DFT results

At the DFT-HSE06 level, FeYKCl6 in P312, No. 149 (remark: another spin order may be lower) shows a total magnetic moment of 4.00 μB/formula unit.